DFT results

compound & space group & theory & unit cell volume [Å³] & number of formula units Z \\
\hline
SnSiGe2 & Pm & DFT-PBEsol & 197.5 & 2 \\